Simulation summary

Ba2SrSnO (P4/mmm) by LAK → cell volume 161.1 Å³, number of atoms in the cell 5, volume per atom 32.22 Å³
SrZrSb (No. 139) by DFT (PBEsol) → unit cell volume (Z = 4) 342.1 Å³, volume per atom 28.51 Å³
MgPb3S4 (No. 166) by vdW-DF2 → unit cell volume (hexagonal axes) 638.6 Å³, number of formula units Z 3
ScZnInC2 (No. 115) by RPBE → unit cell volume (Z = 1) 81.08 Å³
HfNb3C2P2 (No. 156) by vdW-DF3-opt1 → volume of the unit cell (Z = 1) 110.2 Å³
Pb2Sn2Se2TeS (No. 25) by DFT (r2SCAN) → volume of the conventional unit cell 234.8 Å³, number of formula units Z 1
CdTiN2 (I-42d) by MACE-MPA-0 (machine-learned potential) → unit cell volume (16 atoms) 225.8 Å³
HfMoN2 (P-6m2) by DFT (PBE) → unit-cell volume 44.26 Å³, number of atoms in the cell 4